First-principles data

With PET-OMAD-S (machine-learned potential), we obtain for orthorhombic PbLaAuSeTe2 (space group Cmcm, No. 63) a G_Hill of 19.45 GPa, a Young's modulus (Voigt–Reuss–Hill average) of 51.25 GPa, a polycrystalline Poisson's ratio ν (Hill average) of 0.317, an isotropic aggregate VP of 2.914 km s⁻¹, an aggregate shear-wave velocity VS of 1.508 km s⁻¹ and a θD^el of 164.8 K. With G0W0+BSE, we obtain for C2H8ClNOGe (space group P-1) (on the lattice of C2H8ClNOSi) an EB of the lowest-lying direct exciton of 1.659 eV, an optical gap (lowest bright exciton) of 5.374 eV and a RI at 589 nm (incl. excitons) of 1.668. With r2SCAN+U, we obtain for monoclinic Na2MnCr2O6 (space group C2/m, No. 12) a net magnetization of 0.27 Bohr magnetons per atom. Calculations on triclinic RbTaH2Cl8 (space group P-1, No. 2) with r2SCAN+rVV10 yield an electron density-of-states effective mass of 5.7 m_e, an effective conduction band density of states (300 K) of 3.4e+20 cm^-3, an energy separation to the next conduction band of 0.04 eV, a mh of 5.2 m_e, a density of states effective mass of holes of 9.1 m_e and a Nv at 300 K of 6.9e+20 cm^-3. With DFT (r2SCAN), we obtain for tetragonal VPd4Al (space group P4/mmm, No. 123) a bulk modulus of 169 GPa. With r2SCAN+rVV10, we obtain for C4H17N2O12P3Zn2 (space group Pc) a bulk modulus divided by modulus of rigidity of 2.44, a vl of 4.97 km s⁻¹, a transverse speed of sound of 2.56 km s⁻¹, an average sound velocity of 2.87 km s⁻¹, a TD of 411 K and a lower limit of lattice thermal conductivity of 1.3 W/(m·K). With r2SCAN+rVV10 with HSE06 band edges, we obtain for an O_Se center in rock-salt barium monoselenide (space group Fm-3m, No. 225) (at the defect's most favorable μ limit) a defect formation energy ΔHD,q (q = +2, EF = EV) of 0.88 eV, a defect formation energy ΔHD,q (q = +1, EF = EV) of 0.99 eV and a defect formation energy ΔHD,q (q = 0, EF = EV) of 1.17 eV. With r2SCAN+rVV10, we obtain for C6H17Cl2N3O5Pt (space group P-1) a cohesive energy including spin-orbit coupling of 4.15 eV/atom.